coesite (silicon(IV) oxide) (-1% equibiaxial strain in (010)) was studied in vdW-DF3-opt1, where its strain-induced change in total energy equals 1.681 meV per atom and its direction-averaged in-plane stress σip (positive for tension) equals -2.257 GPa.
Within vdW-DF-cx, orthorhombic potassium aluminum phosphide (K3AlP2) (Ibam, #72) (under biaxial strain of +2.4% in the (001) plane, other dimensions fixed) is found to have a strain-induced change in total energy of 5.291 meV per atom and a direction-averaged in-plane stress σip (positive for tension) of 1.174 GPa.
monoclinic SbNO (Cc, #9) (-0.5% equibiaxial strain in (001)) was studied in BEEF-vdW, where its strain-induced change in total energy equals 0.141 meV per atom and its direction-averaged in-plane stress σip (positive for tension) equals -0.138 GPa.
B19 TiPd (Pmma) (+2.25% shear strain between [001] and [100]) was studied in SevenNet-l3i5 (machine-learned potential), where its strain-induced change in total energy equals 0.214 meV per atom and its shear component of the stress tensor equals 0.193 GPa.
Within bond-order (force field), CdZnTe2 (Pna21) (-1.2% uniaxial strain along [001]) is found to have a strain-induced change in total energy of 0.933 meV per atom and an applied uniaxial stress (σ > 0 for tension) of -0.818 GPa.
Within GGA-PBEsol, tetragonal intermetallic Ir4CoAl5 (P4/mmm, #123) (+2.4% equibiaxial strain in (001)) (remark: doubtful: two programs disagree under PBEsol) is found to have a strain-induced change in total energy of 18.59 meV per atom.
WO3 (P-421m) (+0.75% biaxial strain in the (001) plane) was studied in GGA-PBEsol, where its strain-induced change in total energy equals 0.887 meV per atom and its direction-averaged in-plane stress σip (positive for tension) equals 1.198 GPa.
rhombohedral Cd3ZnSTe3 (R3m, #160) (+1.5% equibiaxial strain in (11-20)) was studied in Stillinger-Weber (force field), where its strain-induced change in total energy equals 3.695 meV per atom and its direction-averaged in-plane stress σip (positive for tension) equals 1.296 GPa.
trigonal Li2TeCl6 (P-31m, #162) ([1-100] axis strained uniaxially by +4.5%) was studied in rev-vdW-DF2, where its strain-induced change in total energy equals 4.972 meV per atom and its applied uniaxial stress (σ > 0 for tension) equals 1.448 GPa.
Within GGA-PBEsol, hexagonal Fr6Se2IBr (P-6m2, #187) (-2% equibiaxial strain in (0001)) is found to have a strain-induced change in total energy of 2.180 meV per atom and a direction-averaged in-plane stress σip (positive for tension) of -0.315 GPa.
monoclinic intermetallic Ta6W (C2/m, #12) (+3% equibiaxial strain in (010)) was studied in SevenNet-l3i5 (machine-learned potential), where its strain-induced change in total energy equals 16.00 meV per atom and its direction-averaged in-plane stress σip (positive for tension) equals 4.552 GPa.
tetragonal CdSiN2 (I-42d, #122) (-1.5% equibiaxial strain in (001)) was studied in PET-OMAD-S (machine-learned potential), where its strain-induced change in total energy equals 3.503 meV per atom and its direction-averaged in-plane stress σip (positive for tension) equals -3.218 GPa.
rhombohedral sodium mercury phosphide (Na4HgP2) (R-3m, #166) (+1.5% strain along [0001], no Poisson relaxation) was studied in PET-OMat-S+D3(BJ) (machine-learned potential), where its strain-induced change in total energy equals 1.272 meV per atom and its applied uniaxial stress (σ > 0 for tension) equals 1.054 GPa.
monoclinic scandium orthoniobate (ScNbO4) (C2/m, #12) (+2.4% equibiaxial strain in (001)) was studied in GGA-PBEsol, where its strain-induced change in total energy equals 16.06 meV per atom and its direction-averaged in-plane stress σip (positive for tension) equals 7.491 GPa.
monoclinic tin niobate (SnNb2O6) (C2/c, #15) ([100] axis strained uniaxially by -1.2%) was studied in GGA-PBEsol, where its strain-induced change in total energy equals 0.763 meV per atom and its applied uniaxial stress (σ > 0 for tension) equals -1.554 GPa.
t-hafnium(IV) oxide (under biaxial strain of +2.4% in the (100) plane, other dimensions fixed) was studied in GGA-PBEsol, where its strain-induced change in total energy equals 15.29 meV per atom and its direction-averaged in-plane stress σip (positive for tension) equals 8.628 GPa.
Within MACE-MPA-0 (machine-learned potential), tetragonal intermetallic AuAl8 (I4/mmm, #139) (under biaxial strain of +1.5% in the (100) plane, other dimensions fixed) is found to have a strain-induced change in total energy of 4.011 meV per atom and a direction-averaged in-plane stress σip (positive for tension) of 2.525 GPa.
trigonal indium aluminum phosphide (InAlP2) (P3m1, #156) ([0001] axis strained uniaxially by -1.5%) was studied in GGA-PBEsol, where its strain-induced change in total energy equals 2.183 meV per atom and its applied uniaxial stress (σ > 0 for tension) equals -2.031 GPa.
Within r²SCAN, tetragonal intermetallic WRu2Ni3Al4 (P4mm, #99) (+3% strain along [110], no Poisson relaxation) (remark: doubtful) is found to have a strain-induced change in total energy of 11.46 meV per atom.
Within GGA-PBEsol, CaSc2O4 (Pnma) (+5.4% shear strain between [100] and [010]) is found to have a strain-induced change in total energy of 7.914 meV per atom and a shear component of the stress tensor of 4.043 GPa.
tetragonal intermetallic Mg4RhCu (I422, #97) (strained +4.5% in shear between [110] and [001]) was studied in PET-OMat-S (machine-learned potential), where its strain-induced change in total energy equals 3.409 meV per atom and its shear component of the stress tensor equals 1.324 GPa.
monoclinic aluminum indium sulfide (Al3InS6) (Cm, #8) (+1% equibiaxial strain in (001)) was studied in GGA-PBEsol, where its strain-induced change in total energy equals 1.087 meV per atom and its direction-averaged in-plane stress σip (positive for tension) equals 0.685 GPa.
PbTaNbV2O11 (R3m) (-1% biaxial strain in the (0001) plane) was studied in GGA-PBEsol, where its strain-induced change in total energy equals 2.033 meV per atom and its direction-averaged in-plane stress σip (positive for tension) equals -1.948 GPa.
orthorhombic Cu2InGaSe2S2 (Fmm2, #42) ([010] axis strained uniaxially by -1.5%) was studied in GGA-PBEsol, where its strain-induced change in total energy equals 1.412 meV per atom and its applied uniaxial stress (σ > 0 for tension) equals -1.431 GPa.
triclinic intermetallic W8NbMo (P-1, #2) (under biaxial strain of -4.5% in the (001) plane, other dimensions fixed) was studied in PET-OMAD-S (machine-learned potential), where its strain-induced change in total energy equals 140.7 meV per atom and its direction-averaged in-plane stress σip (positive for tension) equals -35.45 GPa.
monoclinic Na2LaScSeS3 (Pm, #6) (+1% equibiaxial strain in (010)) was studied in r²SCAN, where its strain-induced change in total energy equals 1.370 meV per atom and its direction-averaged in-plane stress σip (positive for tension) equals 0.912 GPa.
Within GGA-PBEsol, InAl5As5Sb (Cm) (+1.6% uniaxial strain along [010], other dimensions held) is found to have a strain-induced change in total energy of 2.253 meV per atom and an applied uniaxial stress (σ > 0 for tension) of 1.825 GPa.
Ta3NbMo2 (I4/mmm) (+0.5% biaxial strain in the (001) plane) was studied in MACE-MPA-0 (machine-learned potential), where its strain-induced change in total energy equals 1.106 meV per atom and its direction-averaged in-plane stress σip (positive for tension) equals 2.026 GPa.
Within MACE-MPA-0 (machine-learned potential), orthorhombic intermetallic Fe5Co6In (Immm, #71) (+1.6% equibiaxial strain in (001)) is found to have a strain-induced change in total energy of 6.877 meV per atom and a direction-averaged in-plane stress σip (positive for tension) of 5.396 GPa.
tetragonal Ga2Se2Te (I41md, #109) ([001] axis strained uniaxially by +1%) was studied in GGA-PBEsol, where its strain-induced change in total energy equals 0.320 meV per atom and its applied uniaxial stress (σ > 0 for tension) equals 0.361 GPa.
Within r²SCAN+rVV10, tetragonal intermetallic Ta4Pt5Pd (P4/mmm, #123) ([100] axis strained uniaxially by +4.5%) (remark: doubtful) is found to have a strain-induced change in total energy of 25.75 meV per atom.
Within CHGNet 0.3.0 (machine-learned potential), Sc4SnSe3 (Cmmm) (-0.75% biaxial strain in the (010) plane) is found to have a strain-induced change in total energy of 0.964 meV per atom and a direction-averaged in-plane stress σip (positive for tension) of -0.969 GPa.